DFT results

Ba2GeS4 (space group Pnma) was studied in r2SCAN+rVV10, where its E_f equals -1.7 eV atom⁻¹.
VW₂B₄ (space group No. 71) was studied in r2SCAN, where its E_f equals -0.5 eV atom⁻¹.